Calculated properties

We ran DFT (PBE) on IrCoGeSi [P21, #4] and found that its unit cell volume (Z = 2) is 104.5 Å³ and its volume per atom is 13.06 Å³.